With DFT-r2SCAN, we obtain for YAgSb₂ (space group P4/nmm) a surface energy of the most stable facet and termination of 0.64 J/m^2.